Simulation summary

Li₂TlAsI₆ (space group R3̄)
functional: MACE-MPA-0 (machine-learned potential)
conventional cell volume (hexagonal axes): 1189 Å³
number of atoms in the cell: 30

zinc-blende GaAs (space group F-43m)
functional: AM05
volume of the conventional unit cell: 185.4 Å³
number of atoms in the cell: 8

Ra3CeNiO6 (space group R-3c)
functional: r²SCAN
unit cell volume (hexagonal axes, 66 atoms): 1143 Å³

BaSr₃Te₄ (space group Pm3̄m)
functional: PBEsol+D3
volume of the unit cell: 295.1 Å³
number of formula units Z: 1

CsCuNpS₃ (space group Cmcm)
functional: r²SCAN
unit-cell volume (24 atoms): 637.7 Å³

YHfNO₂ (space group I2₁2₁2₁)
functional: PBEsol
cell volume: 256.2 Å³
number of atoms in the cell: 20
volume per atom: 12.81 Å³

ordered CdS₀.₅Se₀.₅ (space group Pmmn)
functional: MACE-MPA-0 (machine-learned potential)
cell volume (8 atoms): 178.2 Å³

Sr₂Ca₂SnGe (space group Pmn2₁)
functional: vdW-DF-C09
unit cell volume: 381.0 Å³
number of atoms in the cell: 12